First-principles data

1. MnSc3N4 (Cmmm, orthorhombic): DFT-r2SCAN net spin moment 0.0 μB per atom
2. Mn3AsCl2Br (Pm, monoclinic), at the lattice parameters of Cd3AsCl2Br: DFT-PBEsol net spin moment 2.1 μB per atom
3. CuFe2V3O12 (P-1, triclinic): r2SCAN+U net spin moment 0.0 μB per atom
4. hematophanite (Pb4Fe3O8Cl), P = 3 GPa: mBEEF net spin moment 0.9 μB per atom
5. hexagonal close-packed nickel, applied [1-100]–[11-20] shear of +1.5%: r2SCAN+SOC net spin moment 0.7 μB per atom [observed: unstrained Ni (Fm-3m): saturation moment per atom 0.6 μB (bulk)]
6. Ce6IrBr10 (P-1, triclinic): r2SCAN+U net spin moment 0.0 μB per atom
7. CeAu4Zn2 (I4/mmm, tetragonal): DFT-r2SCAN net spin moment 0.0 μB per atom
8. Fe2PS3 (Pm, monoclinic): DFT-r2SCAN net spin moment 0.0 μB per atom
9. ZnMnO2 (Pna2_1, orthorhombic): DFT-r2SCAN net spin moment 0.0 μB per atom
10. Rh3CrAs4 (Pm, monoclinic): DFT-HSE06 net spin moment 0.2 μB per atom
11. TiFeGa (Pnma): DFT-r2SCAN net spin moment 0.6 μB per atom
12. TlUTe2Cl (P21/m): r2SCAN+rVV10 net spin moment 0.0 μB per atom
13. K3NpBr6 (P2_1/c, monoclinic): r2SCAN+rVV10 net spin moment 0.4 μB per atom
14. TaRe5Te8 (P1, triclinic): r2SCAN+rVV10 net spin moment 0.0 μB per atom
15. Co5Ni2Ga (Amm2): DFT-r2SCAN net spin moment 1.2 μB per atom
16. IrRh2Fe3Pt2 (Fmmm, orthorhombic), at the lattice parameters of IrRh2Fe3Co2: DFT-PBEsol net spin moment 1.1 μB per atom
17. VMnCo4Ga2 (R-3m, rhombohedral): DFT-r2SCAN net spin moment 0.0 μB per atom
18. FeCo2AlC (P4/mmm, tetragonal): DFT-PBEsol net spin moment 0.2 μB per atom
19. BaSr2RhO5 (Immm): DFT-r2SCAN net spin moment 0.0 μB per atom
20. CuFeAlS4 (P4_122, tetragonal): DFT-r2SCAN net spin moment 0.0 μB per atom
21. Ca4ZnCoSi4O14 (P-4): r2SCAN+U net spin moment 0.1 μB per atom
22. FeCoSi (P3m1), -1% biaxial strain in the (11-20) plane: DFT-PBEsol net spin moment 0.9 μB per atom
23. Ba2Co5P4 (C2/m, monoclinic): DFT-r2SCAN net spin moment 0.0 μB per atom
24. BaC6 (P6_3/mmc, hexagonal): DFT-r2SCAN net spin moment 0.0 μB per atom
25. PdNiF6 (R-3), spins up-down-up-down: LDA+U net spin moment 0.0 μB per atom [observed: PdNiF6 (LiSbF6 type, R-3): saturation moment per atom 0.177 μB (4.2 K, magnetization vs 1/H)]
26. Ba2Cd6In (P-3m1, trigonal): r2SCAN+rVV10 net spin moment 0.0 μB per atom
27. PuPt4Au (F-43m): DFT-r2SCAN net spin moment 0.7 μB per atom
28. LuPt2Ge (Cmcm): DFT-r2SCAN net spin moment 0.0 μB per atom
29. paramontroseite vanadium(IV) oxide, -0.8% isotropic strain within the (010) plane: DFT-PBEsol net spin moment 0.3 μB per atom
30. Ca4Hf3O10 (Pbca, orthorhombic): DFT-HSE06 net spin moment 0.0 μB per atom
31. HfMo2Mn9 (Cm, monoclinic): DFT-r2SCAN net spin moment 0.3 μB per atom
32. Li2MnGa (F-43m, cubic): DFT-r2SCAN net spin moment 1.0 μB per atom